DFT results

## Cs2TlWF6 [Fm-3m]
r2SCAN+U shifted to the HSE06 gap results
n∞: 1.69
ε∞: 2.84
589 nm refractive index: 1.72
Abbe number Vd: 25
direct optical absorption onset E_onset at 1 μm⁻¹: 3.08 eV
calculated absorption onset energy minus bandgap: 0.22 eV